Computed values

- orthorhombic AgCa (space group Pnma): r2SCAN Vzz at the Ca nucleus -1.18 ×10²¹ V/m², asymmetry parameter of the electric field gradient at Ca 0.91, unsigned quadrupole coupling constant (QCC) of Ca 1.17 MHz, highest pure quadrupole resonance frequency of calcium 0.228 MHz, Vzz at the Ag nucleus 4.77 ×10²¹ V/m², asymmetry parameter of the electric field gradient at Ag 0.82
- monoclinic UNaGeO5 (space group C2/c): r2SCAN+U Vzz at the Na nucleus 1.37 ×10²¹ V/m², asymmetry parameter of the electric field gradient at Na 0.68, unsigned quadrupole coupling constant (QCC) of Na 3.45 MHz, highest pure quadrupole resonance frequency of sodium 1.85 MHz, Vzz at the Ge nucleus -2.00 ×10²¹ V/m², asymmetry parameter of the electric field gradient at Ge 0.91
- Rh2IrZn5 (space group I4/mmm): r2SCAN Vzz at the Rh nucleus 6.38 ×10²¹ V/m², asymmetry parameter of the electric field gradient at Rh 0.15
- orthorhombic AuTiSi (space group Pnma): r2SCAN Vzz at the Ti nucleus -1.43 ×10²¹ V/m², asymmetry parameter of the electric field gradient at Ti 0.31, unsigned quadrupole coupling constant (QCC) of Ti 8.52 MHz, highest pure quadrupole resonance frequency of titanium 1.81 MHz, Vzz at the Si nucleus 2.03 ×10²¹ V/m², asymmetry parameter of the electric field gradient at Si 0.22
- orthorhombic Zn4Cu3Zr2 (space group Fmmm): r2SCAN Vzz at the Zr nucleus -3.14 ×10²¹ V/m², asymmetry parameter of the electric field gradient at Zr 0.42, unsigned quadrupole coupling constant (QCC) of Zr 13.4 MHz, highest pure quadrupole resonance frequency of zirconium 3.88 MHz, Vzz at the Zn nucleus -3.71 ×10²¹ V/m², asymmetry parameter of the electric field gradient at Zn 0.73
- Sr3TiO5 (space group I4/mcm): r2SCAN Vzz at the Ti nucleus -2.98 ×10²¹ V/m², asymmetry parameter of the electric field gradient at Ti 0.00, unsigned quadrupole coupling constant (QCC) of Ti 17.8 MHz, highest pure quadrupole resonance frequency of titanium 3.81 MHz
- monoclinic NiCo7Fe2 (space group C2/m): r2SCAN Vzz at the Fe nucleus -1.34 ×10²¹ V/m², asymmetry parameter of the electric field gradient at Fe 0.09, Vzz at the Ni nucleus -0.98 ×10²¹ V/m², asymmetry parameter of the electric field gradient at Ni 0.47, unsigned quadrupole coupling constant (QCC) of Ni 3.82 MHz, highest pure quadrupole resonance frequency of nickel 1.98 MHz
- Cs4HfS4 (space group I-42m): r2SCAN+rVV10 Vzz at the Cs nucleus 6.23 ×10²¹ V/m², asymmetry parameter of the electric field gradient at Cs 0.21, unsigned quadrupole coupling constant (QCC) of Cs 0.517 MHz, highest pure quadrupole resonance frequency of cesium 0.110 MHz, Vzz at the Hf nucleus -1.55 ×10²¹ V/m², asymmetry parameter of the electric field gradient at Hf 0.00